Calculated properties

Q: What does HSE06 give for ScSnGeSbSe5 [P3m1] (remark: doubtful: it includes the strain energy of another functional's geometry)?
A: The excess enthalpy over a mechanical mixture of P3m1 ScGe2SbSe5 and P3m1 ScSn2SbSe5 is 2.462 meV/atom.